DFT results

Cs2Y2Hg2Se3S3 (#8) by MACE-MPA-0 (machine-learned potential) -> unit cell volume 759.6 Å³, number of formula units Z 2
CdHgSTe (P3m1) by MACE-MPA-0 (machine-learned potential) -> unit-cell volume 126.8 Å³, number of formula units Z 1
ScZr2Bi (Cmcm) by r²SCAN -> unit cell volume (Z = 4) 382.7 Å³
AgBiO2 (#99) by PBE -> cell volume (4 atoms) 65.68 Å³, volume per atom 16.42 Å³